Calculations on NaW₂O₆ (No. 123) with r²SCAN yield an ωp,mid/ωp,max (principal values) of 0.98, an avg. imaginary dielectric constant from band-to-band transitions (800–2500 nm) of 0.5, a mean absorption cross section per unit volume of a small sphere in water at wavelengths from 700 to 1350 nm of 49.0 μm² per μm³ and a mean absorption cross section per unit volume of a small sphere in water at wavelengths from 400 to 700 nm of 3.4 μm² per μm³.